Computed values

Formula; Space group; Theory; Remark; net magnetic moment per f.u. [μB]
Cu2PuO2(PO4)2; C2/m; r2SCAN+U; -; 0.00
Cs2AgF6; I4/mmm, No. 139; hybrid DFT (HSE06); -; 0.00
Li2MnF6; Cmmm, No. 65; DFT (r2SCAN); another spin order may be lower; 3.00
ScRhO3; Ibca, No. 73; DFT (r2SCAN); -; 0.00
CaBeSiO4; Cc, No. 9; DFT (r2SCAN); -; 0.00
Ge2Se3; R-3m, No. 166; DFT (r2SCAN); -; 0.00
CaLaCoGa; F-43m, No. 216; PBEsol+SOC; not the ground state; 1.01
PtSbSe; P213; DFT (LDA); -; 0.00
NaPS2; Cm; hybrid DFT (HSE06); -; 0.00
murdochite-type Ni6MnO8; -; hybrid DFT (HSE06); the magnetic order is undecided; 3.0
LaC8; Fddd; DFT (r2SCAN); -; 0.00
La5SnSi2O; I4/mcm, No. 140; DFT (r2SCAN); -; 0.00
In4WO5; P-3m1; DFT (r2SCAN); -; 1.3
RbPt3In5Ga; Pmmn, No. 59; r2SCAN+rVV10; -; 0.00
Tl2LaBr5; Cmcm, No. 63; r2SCAN+rVV10; -; 0.00
Sr2OsRuFe2Si4; C222, No. 21; DFT (PBEsol); not the ground state; 1.89
Hg2CdTeSe2; Cmc2_1, No. 36; r2SCAN+rVV10; -; 0.00
Ti2CoGa; F-43m, No. 216; HSEsol; doubtful; 2.02
Li2Tl; Cmcm, No. 63; DFT (r2SCAN); -; 0.00
FePtNi2; R-3m; DFT (PBE); another spin order may be lower; 4.21
Pd3Ni7; C2/m, No. 12; hybrid DFT (HSE06); doubtful: the cells may be in different spin or electronic states, so their differences needn't come from the stated change; 7.06
YBiV2O8; I-4m2; DFT (r2SCAN); -; 0.00
Sc2HfTaCN3; P4mm, No. 99; DFT (r2SCAN); -; 0.00
Nb4VW3; Pmmm, No. 47; DFT (r2SCAN); -; 0.00